{"formula": "SrMg5Pt2", "sg": "Immm", "xc": "DFT (r2SCAN)", "cell volume [Å³]": 361.8, "number of atoms in the cell": 16}
{"formula": "GeSi7", "sg": "R3", "xc": "CHGNet 0.3.0 (machine-learned potential)", "cell volume (hexagonal axes) [Å³]": 464.4, "number of formula units Z": 3}
{"formula": "ordered Ta4Al0.5Ga0.5Ge", "sg": "P422", "xc": "hybrid DFT (HSE06)", "cell volume (12 atoms) [Å³]": 201.3, "volume per atom [Å³]": 16.78}
{"formula": "antiperovskite Mn3AgN", "xc": "MACE-MPA-0 (machine-learned potential)", "remark": "not the ground state", "cell volume [Å³]": 61.96, "number of formula units Z": 1}
{"formula": "Co3Zn4", "sg": "R-3m", "xc": "DFT-PBEsol", "remark": "doubtful: the cells may differ in a second way, such as a distortion that only some of them made, so their differences needn't come from the stated change", "cell volume (hexagonal axes) [Å³]": 251.1, "number of formula units Z": 3}
{"formula": "CrFe3Si4", "sg": "R3", "xc": "DFT (r2SCAN)", "cell volume (hexagonal axes, Z = 3) [Å³]": 270.7}
{"formula": "Na4VO4Cl", "sg": "P-1", "xc": "DFT-PBE", "cell volume (Z = 2) [Å³]": 316.8}
{"formula": "NiCu5Al4", "sg": "P3m1", "xc": "DFT (r2SCAN)", "cell volume (Z = 1) [Å³]": 129.6, "volume per atom [Å³]": 12.96}
{"formula": "NaMgBi", "sg": "P4/nmm", "xc": "r2SCAN+rVV10", "cell volume (Z = 2) [Å³]": 170.6}
{"formula": "Ag2In", "sg": "R-3m", "xc": "DFT-PBEsol", "cell volume (hexagonal axes, Z = 3) [Å³]": 168.6}
{"formula": "AlCu", "sg": "P-6m2", "xc": "DFT (LDA)", "cell volume [Å³]": 25.62, "number of formula units Z": 1}
{"formula": "MgCdZnS3", "sg": "R3m", "xc": "DFT-PBEsol", "cell volume (hexagonal axes, 18 atoms) [Å³]": 398.1}